Formula	Symmetry	Functional	Result
TaMo₄	Fmmm, No. 69	WC	unit cell volume 317.7 Å³; number of atoms in the cell 20; volume per atom 15.88 Å³
K₂Hf₃O₆(O₂)	P2₁/m, No. 11	r²SCAN0	unit cell volume 441.0 Å³; number of formula units Z 2
Hf₃Si	I-4, No. 82	r2SCAN	unit cell volume (Z = 8) 634.8 Å³
LaRhSn2	Cmcm	r2SCAN	unit cell volume 398.5 Å³; number of formula units Z 4
Ca₂Mg₃InZn₄	C222, No. 21	PET-OMAD-S (machine-learned potential)	unit cell volume (Z = 2) 434.5 Å³; volume per atom 21.72 Å³
Ag₃In₂	P-3m1, No. 164	r2SCAN	unit cell volume (Z = 1) 107.7 Å³
YTi₂Ru₃	P4/mmm, No. 123	r2SCAN	unit cell volume 96.37 Å³; number of formula units Z 1
CaIn4Sb2	C2/m	PBEsol	unit cell volume 367.2 Å³; number of formula units Z 2
InAlB₂Sb₂P₂	Pmm2, No. 25	r²SCAN+SOC	unit cell volume 159.9 Å³; number of formula units Z 1
MgMnN2	I-42d	r2SCAN	unit cell volume (Z = 4) 184.6 Å³; volume per atom 11.54 Å³
CsRbAgBi	Ama2	PBEsol	unit cell volume 645.8 Å³; number of formula units Z 4
CsW₆N₉	P-62m, No. 189	r2SCAN	unit cell volume (Z = 1) 225.8 Å³
KVBr₆	C2/m, No. 12	HSE06	unit cell volume 595.5 Å³; number of formula units Z 2
δ-Lu₆UO₁₂	-	PBEsol	unit cell volume (hexagonal axes) 750.3 Å³; number of formula units Z 3
β-TeI	C2/m	r²SCAN+D3(BJ)	unit cell volume (Z = 8) 627.1 Å³
In₃PAs₂	I-4m2, No. 119	LAK	unit cell volume (Z = 2) 346.2 Å³
GeSi₅C₂	Pmm2, No. 25	SCAN+rVV10	unit cell volume 118.1 Å³; number of formula units Z 1
rhombohedral Bi2Se3	R-3m	rVV10	unit cell volume (hexagonal axes, Z = 3) 451.8 Å³; volume per atom 30.12 Å³
SiSnGe₂O₈	Cmmm, No. 65	PBEsol	unit cell volume 232.1 Å³; number of formula units Z 2; volume per atom 9.672 Å³
Li₂ErYTe₄	R-3m, No. 166	rev-vdW-DF2	unit cell volume (hexagonal axes) 671.0 Å³; number of atoms in the cell 24; volume per atom 27.96 Å³
Cd₂HgCu₂S₅	R3m, No. 160	GAM	unit cell volume (hexagonal axes, Z = 3) 714.0 Å³
Nb2W2SSe7	Pm	GFN1-xTB (tight binding)	unit cell volume 216.9 Å³; number of formula units Z 1; volume per atom 18.07 Å³
MoRu₈	I4/mmm, No. 139	GFN1-xTB (tight binding)	unit cell volume (18 atoms) 263.3 Å³
Cs₂NpF₆	P-3m1, No. 164	r2SCAN	unit cell volume 187.6 Å³; number of formula units Z 1; volume per atom 20.84 Å³